DFT results

Ba3SrS4 (space group Cmmm) by r²SCAN+rVV10 and r²SCAN → strongest infrared line 151 cm-1, strongest infrared line's intensity 785 km/mol, total infrared intensity 2926 km/mol, highest polar longitudinal frequency 268 cm-1
trigonal LaF$_3$ by r²SCAN → gap slope with pressure 42.5 meV/GPa, computed gap slope with log volume -4.79 eV, computed least direct gap slope with log volume -4.79 eV, hydrostatic bulk modulus 113 GPa [lab value: bulk modulus = 104.9 GPa (tysonite)]
γ-Ni$_2$SiO$_4$, biaxially strained by +0.8% in the (110) plane by rigid-ion Morse (force field) → lowest optical phonon at the zone centre (negative if imaginary) 153.2 cm⁻¹
Zr$_3$TaC$_2$N$_2$ (space group R$\bar{3}$m, #166), biaxially strained by -1.5% in the (0001) plane by PET-OMat-S (machine-learned potential) → energy relative to the unstrained cell 7.882 meV/atom, mean in-plane stress, positive in tension -7.090 GPa
UO2(OH)2 (space group Cmce) by r²SCAN+rVV10 → mean Bader charge (U) 3.08 e, mean Bader charge (O) -1.08 e, mean Bader charge (H) 0.62 e
CsPbBr3 (space group Cmcm), -2% uniaxial strain along [100] by HSE06 → longest distance from Pb to its first shell of neighbours 3.064 Å, mean transverse strain 0.595 %
Cs$_2$AlU$_3$O$_{12}$ (space group R$\bar{3}$m, #166) by r²SCAN → mean Bader basin volume (Cs) 38.7 Å³, mean Bader basin volume (Al) 3.2 Å³, mean Bader basin volume (U) 14.1 Å³, mean Bader basin volume (O) 15.7 Å³
C2/m CuAl(001) on Pn-3m Ag2O(110) by r²SCAN+rVV10 (remark: this method failed a lab check: work of separation) → work of separation 3.04 J/m²
Ca3Si2P4 (space group P21/c), at 300 K by r²SCAN → cubic forces at classical thermal displacements percent of harmonic 18, four phonon percent of heat carrying phonons scattering 4, tunnelling percent of conductivity 7
BPSe4 (space group I-4) by HSE06 with spin–orbit coupling → undoped conductivity over relaxation time (900 K) 2.2e-05 ×10¹⁸ per Ω m s
AgZn$_3$(CO$_3$)$_4$ (space group C2, #5) by r²SCAN → energy above hull 35 meV/atom, cohesive energy 4.97 eV/atom, density 4.45 g/cm³
LaYGa$_2$O$_6$ (space group Pmc2$_1$, #26), temp. 300 K by r²SCAN → frequency below which heat is carried in 100 nm grains (50%) 74 cm-1, frequency below which heat is carried in 100 nm grains (90%) 269 cm-1